First-principles data

Ti₂TaSb (space group P4/mmm) | DFT (LDA) | conventional cell volume (4 atoms) 68.07 Å³
BaLaFeNbO₆ (space group Cm) | DFT (r2SCAN) | conventional cell volume (Z = 2) 263.4 Å³